Computed values

[r2SCAN] Au2Pd (space group Immm): volume of the unit cell = 100.1 Å³, number of atoms in the cell = 6, volume per atom = 16.68 Å³
[r2SCAN] CoMgIO6 (space group P312): conventional cell volume = 94.68 Å³, number of atoms in the cell = 9
[r2SCAN] InPbBr3 (space group Cmcm): cell volume V = 698.6 Å³, number of atoms in the cell = 20
[SevenNet-0 (machine-learned potential)] CsSc2F7 (space group Cmmm): unit cell volume = 309.8 Å³, number of formula units Z = 2, volume per atom = 15.49 Å³